compound; symmetry; theory; minimum Mg–H interatomic distance [Å]; minimum K–H interatomic distance [Å]; minimum Cs–H interatomic distance [Å]
CsKMgH4; Cmcm; DFT (r2SCAN); 1.93; 2.80; 2.96